Calculated properties

r2SCAN meta-GGA run on V₅Mn₂Zn₃ (space group No. 25) finished: cell volume per atom = 13.6 Å^3/atom
r2SCAN+U run on Ce₅Cu₂Th₂O₁₆ (space group No. 70) finished: incompressibility = 177 GPa